At the r2SCAN level, PdCu2 (space group C2/m) shows an E_hull of 6 meV atom⁻¹, a cohesive energy of 4.07 eV/atom, an electronic density of states at the Fermi level N(EF) of 0.31 per eV per atom, an unrenormalised electronic heat capacity coefficient of 2.16 mJ/(mol K²) and a density of 10.18 g cm⁻³.